With r2SCAN+U+rVV10, we obtain for CsTi₂Cl₇ in P2₁/m a F_vib(50 K) of 32 meV atom⁻¹, a F_vib(100 K) of 27 meV atom⁻¹, a F_vib(200 K) of 5 meV atom⁻¹, a F_vib(298 K) of -26 meV atom⁻¹, a F_vib(600 K) of -166 meV atom⁻¹ and a F_vib(1000 K) of -410 meV atom⁻¹. Calculations on G-phase Mg₆Ni₁₆Si₇ with r2SCAN yield a F_vib(50 K) of 44 meV atom⁻¹, a F_vib(100 K) of 43 meV atom⁻¹, a F_vib(200 K) of 31 meV atom⁻¹, a F_vib(298 K) of 10 meV atom⁻¹, a F_vib(600 K) of -95 meV atom⁻¹ and a F_vib(1000 K) of -294 meV atom⁻¹.